monoclinic PtAg5 (#12) by r²SCAN (remark: doubtful: two programs disagree under PBEsol) → cell volume V (Z = 2) 202.3 Å³, volume per atom 16.86 Å³